1. Mg2Pb (space group Fm-3m): MACE-MPA-0 (machine-learned potential) conventional cell volume 330.5 Å³, number of formula units Z 4
2. CuZnV₂O₆ (space group P1̄): r2SCAN+U conventional cell volume 234.2 Å³, number of atoms in the cell 20, volume per atom 11.71 Å³